Calculated properties

r²SCAN run on MgHgO2 [C2/c] finished: mean Bader basin volume (Mg) = 4.8 Å³, mean Bader basin volume (Hg) = 19.1 Å³, mean Bader basin volume (O) = 14.1 Å³
r2SCAN+rVV10 run on Gd6BCl12 [R-3] finished: mean Bader basin volume (Gd) = 17.3 Å³, mean Bader basin volume (B) = 23.8 Å³, mean Bader basin volume (Cl) = 31.8 Å³
r²SCAN run on Re3Se4Br [P21/c] finished: mean Bader basin volume (Re) = 14.4 Å³, mean Bader basin volume (Se) = 29.8 Å³, mean Bader basin volume (Br) = 34.9 Å³
r²SCAN run on Sr3Zn2Al3 [Cmcm] finished: mean Bader basin volume (Sr) = 22.2 Å³, mean Bader basin volume (Zn) = 28.9 Å³, mean Bader basin volume (Al) = 30.0 Å³
r²SCAN run on ZnInON [Pmc2_1] finished: mean Bader basin volume (Zn) = 11.2 Å³, mean Bader basin volume (In) = 14.9 Å³, mean Bader basin volume (O) = 13.6 Å³, mean Bader basin volume (N) = 15.0 Å³
r²SCAN run on NbCoNi4 [F-43m] finished: mean Bader basin volume (Nb) = 13.0 Å³, mean Bader basin volume (Co) = 12.2 Å³, mean Bader basin volume (Ni) = 11.3 Å³
r²SCAN run on MgRhF5 [C2/c] finished: mean Bader basin volume (Mg) = 5.1 Å³, mean Bader basin volume (Rh) = 12.1 Å³, mean Bader basin volume (F) = 14.5 Å³
r2SCAN+rVV10 run on SrCa2I6 [C2/m] finished: mean Bader basin volume (Sr) = 20.2 Å³, mean Bader basin volume (Ca) = 14.7 Å³, mean Bader basin volume (I) = 54.0 Å³